r²SCAN run on CaLaGe3 (Cmcm) finished: energy above the hull (EAH) = 46 meV atom⁻¹, atomization energy per atom = 4.25 eV atom⁻¹, DOS at the Fermi level = 0.37 per eV per atom, bare Sommerfeld coefficient = 4.35 mJ/(mol K²), density = 5.40 g/cm^3
r²SCAN run on tetragonal ScNbRh2 (P4/mmm, No. 123) finished: energy above the hull (EAH) = 82 meV atom⁻¹, atomization energy per atom = 6.02 eV atom⁻¹, DOS at the Fermi level = 0.76 per eV per atom, bare Sommerfeld coefficient = 7.16 mJ/(mol K²), density = 8.88 g/cm^3
r²SCAN run on hexagonal SrLa5Sn3 (P6_3/mcm, No. 193) finished: energy above the hull (EAH) = 25 meV atom⁻¹, atomization energy per atom = 4.19 eV atom⁻¹, DOS at the Fermi level = 0.53 per eV per atom, bare Sommerfeld coefficient = 11.34 mJ/(mol K²), density = 6.38 g/cm^3, energy of formation including the spin-orbit interaction = -0.718 eV atom⁻¹
r2SCAN+rVV10 run on Pb2Cu3Cl8 (C2/m) finished: energy above the hull (EAH) = 80 meV atom⁻¹, atomization energy per atom = 3.22 eV atom⁻¹, DOS at the Fermi level = 0.62 per eV per atom, bare Sommerfeld coefficient = 19.0 mJ/(mol K²), density = 4.74 g/cm^3
r²SCAN run on orthorhombic Sc3Pt4In4 (Immm, No. 71) finished: energy above the hull (EAH) = 73 meV atom⁻¹, atomization energy per atom = 4.93 eV atom⁻¹, DOS at the Fermi level = 0.34 per eV per atom, bare Sommerfeld coefficient = 8.8 mJ/(mol K²), density = 10.51 g/cm^3, energy of formation including the spin-orbit interaction = -0.877 eV atom⁻¹
r²SCAN run on orthorhombic Sc3IrGe2 (Pnma, No. 62) finished: energy above the hull (EAH) = 67 meV atom⁻¹, atomization energy per atom = 5.41 eV atom⁻¹, DOS at the Fermi level = 0.37 per eV per atom, bare Sommerfeld coefficient = 5.16 mJ/(mol K²), density = 6.75 g/cm^3, energy of formation including the spin-orbit interaction = -0.916 eV atom⁻¹
r²SCAN run on trigonal Ba3YRh2O9 (P-3m1, No. 164) finished: energy above the hull (EAH) = 11 meV atom⁻¹, atomization energy per atom = 5.43 eV atom⁻¹, DOS at the Fermi level = 0.32 per eV per atom, bare Sommerfeld coefficient = 11.4 mJ/(mol K²), density = 6.78 g/cm^3
r²SCAN run on tetragonal LaPt2SnSi (P4/nmm, No. 129) finished: energy above the hull (EAH) = 0.0 meV atom⁻¹, atomization energy per atom = 5.74 eV atom⁻¹, DOS at the Fermi level = 0.54 per eV per atom, bare Sommerfeld coefficient = 6.35 mJ/(mol K²), density = 11.05 g/cm^3, energy of formation including the spin-orbit interaction = -1.075 eV atom⁻¹
r²SCAN run on orthorhombic HoMoC2 (Pnma, No. 62) finished: energy above the hull (EAH) = 21 meV atom⁻¹, DOS at the Fermi level = 0.34 per eV per atom, bare Sommerfeld coefficient = 3.20 mJ/(mol K²), density = 9.23 g/cm^3
r²SCAN run on PdZn2Al (P4/mmm) finished: energy above the hull (EAH) = 78 meV atom⁻¹, atomization energy per atom = 3.06 eV atom⁻¹, DOS at the Fermi level = 0.21 per eV per atom, bare Sommerfeld coefficient = 2.00 mJ/(mol K²), density = 7.79 g/cm^3
r²SCAN run on Nb5Au4Si4 (I4/m) finished: energy above the hull (EAH) = 60 meV atom⁻¹, atomization energy per atom = 5.38 eV atom⁻¹, DOS at the Fermi level = 0.41 per eV per atom, bare Sommerfeld coefficient = 12.6 mJ/(mol K²), density = 10.66 g/cm^3, energy of formation including the spin-orbit interaction = -0.435 eV atom⁻¹
r²SCAN run on tetragonal Sc2Zn2Ga (P4/mbm, No. 127) finished: energy above the hull (EAH) = 82 meV atom⁻¹, atomization energy per atom = 3.22 eV atom⁻¹, DOS at the Fermi level = 0.61 per eV per atom, bare Sommerfeld coefficient = 7.25 mJ/(mol K²), density = 5.32 g/cm^3
r²SCAN run on hexagonal HfIrIn (P-62m, No. 189) finished: energy above the hull (EAH) = 38 meV atom⁻¹, atomization energy per atom = 5.99 eV atom⁻¹, DOS at the Fermi level = 0.31 per eV per atom, bare Sommerfeld coefficient = 2.19 mJ/(mol K²), density = 14.52 g/cm^3, energy of formation including the spin-orbit interaction = -0.698 eV atom⁻¹
r²SCAN run on MgSi (P-1) finished: energy above the hull (EAH) = 148 meV atom⁻¹, atomization energy per atom = 3.19 eV atom⁻¹, DOS at the Fermi level = 0.24 per eV per atom, bare Sommerfeld coefficient = 1.14 mJ/(mol K²), density = 2.32 g/cm^3
r²SCAN run on monoclinic Cu2S (P2_1, No. 4) finished: energy above the hull (EAH) = 34 meV atom⁻¹, atomization energy per atom = 3.77 eV atom⁻¹, DOS at the Fermi level = 0.014 per eV per atom, bare Sommerfeld coefficient = 0.09 mJ/(mol K²), density = 5.39 g/cm^3 [observed: Cu2S (chalcocite, P21/c): density = 5.7 g/cm³ (specific gravity); Cu2S (phase not stated): cohesive energy = 3.55 eV per atom (heats of formation)]
r²SCAN run on Y3NbPt12 (P4/mmm) finished: energy above the hull (EAH) = 0.0 meV atom⁻¹, atomization energy per atom = 6.42 eV atom⁻¹, DOS at the Fermi level = 0.43 per eV per atom, bare Sommerfeld coefficient = 16.3 mJ/(mol K²), density = 16.69 g/cm^3, energy of formation including the spin-orbit interaction = -0.944 eV atom⁻¹
r²SCAN run on monoclinic Hf2Ti4Sn3N3 (C2/c, No. 15) finished: energy above the hull (EAH) = 50 meV atom⁻¹, atomization energy per atom = 5.76 eV atom⁻¹, DOS at the Fermi level = 0.58 per eV per atom, bare Sommerfeld coefficient = 16.4 mJ/(mol K²), density = 8.65 g/cm^3, energy of formation including the spin-orbit interaction = -1.125 eV atom⁻¹
r2SCAN+rVV10 run on Ba4PtSBr2 (P2/m) finished: energy above the hull (EAH) = 31 meV atom⁻¹, atomization energy per atom = 4.43 eV atom⁻¹, DOS at the Fermi level = 0.38 per eV per atom, bare Sommerfeld coefficient = 7.12 mJ/(mol K²), density = 5.48 g/cm^3, energy of formation including the spin-orbit interaction = -1.784 eV atom⁻¹
r²SCAN run on tetragonal WMn2Pd9 (P4/mmm, No. 123) finished: energy above the hull (EAH) = 15 meV atom⁻¹, atomization energy per atom = 4.54 eV atom⁻¹, DOS at the Fermi level = 0.42 per eV per atom, bare Sommerfeld coefficient = 11.9 mJ/(mol K²), density = 11.62 g/cm^3, energy of formation including the spin-orbit interaction = -0.259 eV atom⁻¹
r²SCAN run on tetragonal CaLa4Au5 (P4/mmm, No. 123) finished: energy above the hull (EAH) = 60 meV atom⁻¹, atomization energy per atom = 4.32 eV atom⁻¹, DOS at the Fermi level = 0.73 per eV per atom, bare Sommerfeld coefficient = 17.1 mJ/(mol K²), density = 9.99 g/cm^3, energy of formation including the spin-orbit interaction = -0.849 eV atom⁻¹
r²SCAN run on hexagonal MgZr6Sb2 (P-62m, No. 189) finished: energy above the hull (EAH) = 94 meV atom⁻¹, atomization energy per atom = 4.97 eV atom⁻¹, DOS at the Fermi level = 0.63 per eV per atom, bare Sommerfeld coefficient = 13.23 mJ/(mol K²), density = 6.62 g/cm^3, energy of formation including the spin-orbit interaction = -0.418 eV atom⁻¹
r2SCAN+rVV10 run on rhombohedral K3U3GeS8 (R-3m, No. 166) finished: energy above the hull (EAH) = 57 meV atom⁻¹, atomization energy per atom = 4.85 eV atom⁻¹, DOS at the Fermi level = 0.24 per eV per atom, bare Sommerfeld coefficient = 8.5 mJ/(mol K²), density = 4.69 g/cm^3, energy of formation including the spin-orbit interaction = -1.553 eV atom⁻¹
r²SCAN run on cubic Ca3AlN (Pm-3m, No. 221) finished: energy above the hull (EAH) = 78 meV atom⁻¹, atomization energy per atom = 3.52 eV atom⁻¹, DOS at the Fermi level = 0.60 per eV per atom, bare Sommerfeld coefficient = 7.05 mJ/(mol K²), density = 2.28 g/cm^3
r2SCAN+U run on orthorhombic ZnNiRhO4 (Imma, No. 74) finished: energy above the hull (EAH) = 6 meV atom⁻¹, DOS at the Fermi level = 0.37 per eV per atom, bare Sommerfeld coefficient = 6.09 mJ/(mol K²), density = 6.50 g/cm^3